Calculated properties

| Compound | Space group | Method | Result |
|---|---|---|---|
| GeSi12C | R3m | MACE-MPA-0 (machine-learned potential) | volume of the conventional unit cell (hexagonal axes, Z = 3) 810.0 Å³ |
| type-II clathrate Na3Si17 | - | B3LYP | cell volume (160 atoms) 3301 Å³ |
| SbCuTe2 | P2_1/m, no. 11 | DFT (r2SCAN) | unit cell volume (8 atoms) 241.7 Å³ |
| CuSc4MnSe8 | R3m | DFT-PBEsol | cell volume V (hexagonal axes) 959.7 Å³; number of formula units Z 3 |